formula; symmetry; method; remark; result
NbSi5C6; #156; r2SCAN+D3(BJ)-ATM; -; volume of the conventional unit cell (Z = 1) 130.8 Å³
Na2LiSb; P63/mmc; vdW-DF3-opt1; -; "volume of the conventional unit cell (Z = 2) 201.6 Å³; volume per atom 25.20 Å³"
Li5GeP3; C2/c; DFT-PBE; -; "volume of the conventional unit cell 600.6 Å³; number of formula units Z 4"
ZrNiSn half-Heusler; -; PET-OMat-S (machine-learned potential); -; volume of the conventional unit cell (12 atoms) 231.1 Å³
UCl2F; #63; r2SCAN+rVV10; -; volume of the conventional unit cell (Z = 4) 389.6 Å³
In2Ga2SbAs3; #6; DFT-PBE; -; "volume of the conventional unit cell 453.1 Å³; number of formula units Z 2"
Zr4Nb5Ga; #99; DFT-PBE; -; "volume of the conventional unit cell 198.3 Å³; number of atoms in the cell 10; volume per atom 19.83 Å³"
W2MoS5Se; #8; GFN1-xTB (tight binding); doubtful: it relaxed to a cell whose proportions differ from the given one's by over 8%; "volume of the conventional unit cell 312.6 Å³; number of atoms in the cell 18; volume per atom 17.37 Å³"
Na3TmTl4; Im-3m; DFT (r2SCAN); -; volume of the conventional unit cell (Z = 2) 410.4 Å³
Ca2Pb; #225; DFT-PBE; -; volume of the conventional unit cell (Z = 4) 457.0 Å³
NaBaBiWO6; #216; vdW-DF2; -; volume of the conventional unit cell (40 atoms) 649.8 Å³
rhombohedral KNbO3; -; AM05; -; "volume of the conventional unit cell (hexagonal axes) 193.4 Å³; number of formula units Z 3"
CsCuTe; P63/mmc; r2SCAN+rVV10; -; "volume of the conventional unit cell (Z = 2) 197.3 Å³; volume per atom 32.89 Å³"
Li3Fe2Si2O8; P1; r2SCAN+U; -; "volume of the conventional unit cell 164.6 Å³; number of formula units Z 1"
Ba3ZnO4; R-3c; r2SCAN+D4; -; volume of the conventional unit cell (hexagonal axes, 48 atoms) 887.2 Å³
rutile NbO2; #136; DFT (r2SCAN); -; volume of the conventional unit cell (6 atoms) 70.63 Å³
Ta2WSi2; #127; DFT-PBEsol; -; "volume of the conventional unit cell 150.1 Å³; number of atoms in the cell 10"
BaAu2GeTe2Se2; #5; r2SCAN+rVV10; -; volume of the conventional unit cell (16 atoms) 483.0 Å³
Y2InGa9N12; P1; GFN1-xTB (tight binding); -; "volume of the conventional unit cell 305.9 Å³; number of atoms in the cell 24"
AgInGe2O6; R-3; MACE-MPA-0 (machine-learned potential); -; volume of the conventional unit cell (hexagonal axes, Z = 3) 427.0 Å³
W4S7Te; #156; GFN1-xTB (tight binding); -; volume of the conventional unit cell (12 atoms) 207.1 Å³
C18H10I2N2O4; #14; HSE06+D3(BJ); -; "volume of the conventional unit cell (Z = 2) 803.1 Å³; volume per atom 11.15 Å³"
Hf2O3Se; C2/m; r2SCAN+rVV10; -; volume of the conventional unit cell (24 atoms) 354.5 Å³
Sr2Ag4Te3S; Amm2; DFT-PBEsol; doubtful: it relaxed to a cell whose proportions differ from the given one's by over 8%; "volume of the conventional unit cell 504.0 Å³; number of formula units Z 2"